Ru4Hf3Y (R-3m) was studied in DFT-r2SCAN, where its energy above hull equals 21 meV/atom, its cohesive energy equals 6.77 eV/atom, its states at Fermi level equals 0.24 per eV per atom, its unenhanced Sommerfeld coefficient equals 4.48 mJ/(mol K²), its density equals 12.22 g/cm³ and its formation energy with spin-orbit coupling equals -0.728 eV/atom. Fe2IrZn (P4/mmm) was studied in DFT-r2SCAN, where its energy above hull equals 61 meV/atom, its cohesive energy equals 4.63 eV/atom, its states at Fermi level equals 0.44 per eV per atom, its unenhanced Sommerfeld coefficient equals 4.12 mJ/(mol K²), its density equals 11.8 g/cm³ and its formation energy with spin-orbit coupling equals -0.141 eV/atom. Within DFT-r2SCAN, ZnPtCaSi2 (I-4m2) is found to have an energy above hull of 14 meV/atom, a cohesive energy of 4.41 eV/atom, a states at Fermi level of 0.28 per eV per atom, an unenhanced Sommerfeld coefficient of 3.30 mJ/(mol K²), a density of 6.88 g/cm³ and a formation energy with spin-orbit coupling of -0.689 eV/atom. OsAmSr2O6 (P21/c) was studied in DFT-r2SCAN, where its energy above hull equals 4 meV/atom, its cohesive energy equals 5.66 eV/atom, its states at Fermi level equals 0.03 per eV per atom, its unenhanced Sommerfeld coefficient equals 0.7 mJ/(mol K²), its density equals 8.24 g/cm³ and its formation energy with spin-orbit coupling equals -2.586 eV/atom.